Calculated properties

Q: What does r²SCAN + SOC give for electron transport in rhombohedral BiRbS$_{2}$ (R$\bar{3}$m) (remark: The undoped crystal's own electrons and holes change the coefficient by 10 μV/K or more up to 10¹⁸ per cm³ at 900 K, and the second set's often at heavier doping and lower temperature too. Those values hang on the gap, and on giving electrons and holes the same relaxation time. r2SCAN usually makes a gap too narrow. HSE06 gives these bands a gap of 1.49 eV)?
A: The thermopower at 600 K for a doping level of 1e+18 cm⁻³ is -495 uV/K, the thermopower at 600 K for a doping level of 1e+19 cm⁻³ is -301 uV/K and the thermopower at 600 K for a doping level of 1e+20 cm⁻³ is -131 uV/K.

Task: estimate the r²SCAN result for TcGe2 (I4/mmm).
Answer: magnetization M 0.00 μ_B/atom

Q: What does r²SCAN give for AuTi4N3 (P63/mmc, No. 194)?
A: The lightness in the CIE L*a*b* color space is 83, the CIELAB red-green coordinate a* is 0.00, the b* (CIELAB color) is 9 and the metric chroma C*$_{ab}$ is 9.

Task: estimate the r²SCAN result for neutral v$_\text{S}$ in rhombohedral Cd$_{2}$Ba$_{6}$As$_{2}$S$_{5}$ (R$\bar{3}$m).
Answer: net magnetic moment of the vacancy supercell relative to the pristine supercell 0.92 μB

Task: estimate the r²SCAN + SOC result for tetragonal GaCuV$_{2}$ (P4/mmm).
Answer: anisotropy constant K 0.099 MJ/m³ and MAE 0.016 meV per magnetic atom

Q: What does r²SCAN give for cubic CoO$_{2}$ (Pa$\bar{3}$)?
A: The ΔH$_{f}$ is -1.00 eV/atom.

Task: estimate the r²SCAN result for CeNiP2 (I-4m2).
Answer: real part of the dielectric constant at a wavelength of 633 nm 3.7 and imaginary part of the dielectric function at 633 nm 19

Q: What does r²SCAN+rVV10 give for monoclinic MnPS$_{4}$ (C2/m) (T/K = 600)?
A: The median speed of the phonons responsible for heat conduction along the easiest heat-flow direction is 3.7 km/s and the τ$_{median}$ of heat carriers along the axis of largest κ is 5.3 ps.